compound  space group  functional  result
aluminium orthovanadate (AlVO4)  P-42_1m  DFT (PBEsol)  volume of the conventional unit cell (Z = 2) 115.0 Å³
Bi6 O19 Sr4  I23  r2SCAN meta-GGA  volume of the unit cell (Z = 2) 917.6 Å³; volume per atom 15.82 Å³
Sm3Y3MoTe2  P-62m  r2SCAN meta-GGA  cell volume V (9 atoms) 257.4 Å³
Ce1 Cl5 Na2  Cmcm  r2SCAN+U  unit cell volume (32 atoms) 1018 Å³; volume per atom 31.81 Å³
Sc7In  Fm-3m  DFT-LDA  volume of the conventional unit cell 705.2 Å³; number of atoms in the cell 32; volume per atom 22.04 Å³
SbNS2F6  C2/m  r2SCAN+rVV10  unit cell volume 320.3 Å³; number of formula units Z 2; volume per atom 16.01 Å³
Ir3 Mn1  Pm-3m  r2SCAN meta-GGA  unit cell volume 55.66 Å³; number of atoms in the cell 4
Cd2 Mg2 S3 Se1  R3m  r2SCAN meta-GGA  unit cell volume (hexagonal axes) 596.3 Å³; number of formula units Z 3; volume per atom 24.85 Å³